crystal	symmetry	case	method	remark	result
PtRhY	Imma	-	DFT (PBEsol)	without LO-TO splitting	highest-frequency Γ mode without LO–TO splitting 265 cm⁻¹
Zn3P2S8	P-4n2	In on Zn's site, site 4h at 0 0.5 0.02	r²SCAN with HSE06 band edges	further charges may be stable	E_ZPL (hole capture, initial charge -1) 2.38 eV; relaxation energy for hole capture in charge state -1 0.74 eV; free-to-bound emission peak (radiative hole capture, initial q = -1) 1.64 eV; 300 K emission peak width (FWHM) for capture of a VBM hole by the -1 charge state 0.48 eV
Al(111) on a Lu2Sn2O7(110) substrate	-	-	r²SCAN+rVV10 with HSE06 band edges	this method failed a lab check: a barrier's change between two metals on one substrate	ΦBn 2.05 eV; ΦBp 2.40 eV
SnIn2ZnP4	I-42m	Ti_In, substitution level 1/8	DFT (LDA)	-	cell spin magnetic moment 1 μB; max. atomic spin moment ms 0.735 μB
Tl2K2CsH5	C2/m	-	SevenNet-l3i5 (machine-learned potential)	doubtful: it relaxed to a cell whose proportions differ from the given one's by over 8%; without LO-TO splitting	highest-frequency Γ mode without LO–TO splitting 704 cm⁻¹
HfW2(110) on a La2TiO5(001) substrate	-	-	r²SCAN+rVV10	this method failed a lab check: work of separation	separation work 2.58 J m⁻²
Sn2Au2PdMg5	P4/mbm	Sn-119 Moessbauer spectrometry	DFT (r2SCAN)	-	δIS (Sn, rel. to CaSnO3 or SnO2) 2.45 mm/s
I4/mmm TaNi2(001) on P4/mbm Nb3B2(100)	-	-	r²SCAN+rVV10	-	separation work 5.35 J m⁻²; shortest interatomic distance across the interface 2.07 Å; contact potential Vc 0.65 eV
Ga2HgTe3Se	P1	-	r²SCAN+rVV10	-	per-atom electron population of the occupied Hg(5d) states 10; occupied Hg 5d band centre relative to the VBM -6.80 eV; per-atom electron population of the occupied Ga(4s) states 1.1; occupied Ga 4s band centre relative to the VBM -6.99 eV; per-atom electron population of the occupied Ga(4p) states 1.9; per-atom electron population of the occupied Te(5s) states 1.7
PtPuGeH	P-6m2	-	DFT (r2SCAN)	-	nearest-neighbour bond length d(Pt–H) 1.88 Å; nearest-neighbour bond length d(Pt–Ge) 2.56 Å; nearest-neighbour bond length d(Pu–H) 2.56 Å
Ba2Cu4Sn3Bi	P-4m2	-	DFT (PBEsol)	-	volume per atom 23.3 Å³ per atom
ZnNi4	I4/m	-	r²SCAN with spin–orbit coupling	-	orbital moment μL of Ni for spins parallel to the c axis 0.036 μB; orbital magnetic moment of nickel with spins along the a axis 0.038 μB
interface of Al0.6875Ga0.3125As with GaAs, coherently strained to (001)-oriented Al0.6875Ga0.3125As	-	-	HSE06 with spin–orbit coupling	-	Ec(GaAs) - Ec(Al0.6875Ga0.3125As) -0.276 eV; Ev(Al0.6875Ga0.3125As) - Ev(GaAs) -0.411 eV; computed band gap of Al0.6875Ga0.3125As 1.97 eV; computed band gap of GaAs 1.28 eV
C3H11N6O3PS2	P-1	-	r²SCAN+rVV10	-	m*_DOS (electrons) 8.1 m_e; effective density of states in the conduction band at 300 K 5.8e+20 per cm³; energy separation to the next conduction band 0.07 eV; effective mass (holes) 9.7 m_e; DOS effective mass m*_DOS (holes) 8.2 m_e; hole effective density of states (Nv) at 300 K 5.9e+20 per cm³
SnMg4Sr2Ge3	P-4m2	V_Ge^× (5-fold site), vs. pure elements, 30 atoms/cell	r²SCAN+SOC	-	ΔEf 2.26 eV
NpMgNa2S4	P2/m	-	DFT (r2SCAN)	-	average electron effective mass 5.50 m_e
SnHfSiGeO7	P1	-	HSE03	-	lowest optical phonon frequency at Γ (imaginary shown as negative) 60.07 cm⁻¹
SnMg2Se4	Fd-3m	(001) in-plane biaxial strain of +1.6%	DFT (r2SCAN)	-	mass density 4.582 g cm⁻³; mean nearest-neighbour (NN) spacing 2.609 Å; shortest bond length from Se to its first coordination sphere 2.579 Å; first-shell Se bond distance (max.) 2.725 Å; strain perpendicular to the (001) plane -1.971 %
CaAsO3	P-1	holes	r²SCAN with spin–orbit coupling	-	Seebeck coefficient at 600 K and a carrier concentration of 1e+18 cm⁻³ 757 μV K⁻¹; Seebeck coefficient at 600 K and a carrier concentration of 1e+19 cm⁻³ 558 μV K⁻¹; Seebeck coefficient at 600 K and a carrier concentration of 1e+20 cm⁻³ 360 μV K⁻¹; Seebeck coefficient at 600 K and a carrier concentration of 1e+21 cm⁻³ 161 μV K⁻¹
C10H12O2S4W	P-1	-	r²SCAN+rVV10	-	m*_DOS (electrons) 7.9 m_e; effective density of states in the conduction band at 300 K 5.6e+20 per cm³; energy separation to the next conduction band 0.01 eV; effective mass (holes) 2.4 m_e; DOS effective mass m*_DOS (holes) 3.2 m_e; hole effective density of states (Nv) at 300 K 1.4e+20 per cm³
Er2CeRb3S6	C2/m	-	hybrid DFT (HSE06)	4f levels left out	computed electronic band gap 2.97 eV
Bi2SeS2	Immm	electrons as charge carriers	HSE06 with spin–orbit coupling	-	Seebeck coefficient at 300 K and a carrier concentration of 1e+18 cm⁻³ -368 μV K⁻¹; Seebeck coefficient at 300 K and a carrier concentration of 1e+19 cm⁻³ -188 μV K⁻¹; Seebeck coefficient at 300 K and a carrier concentration of 1e+20 cm⁻³ -85 μV K⁻¹; Seebeck coefficient at 300 K and a carrier concentration of 1e+21 cm⁻³ -27 μV K⁻¹
In2ZnCu2Se3S2	Cm	-	DFT (r2SCAN)	-	volume per atom 22.8 Å³ per atom
Ag2GeO3	Cc	-	SevenNet-l3i5 (machine-learned potential)	-	volume per atom 15.7 Å³ per atom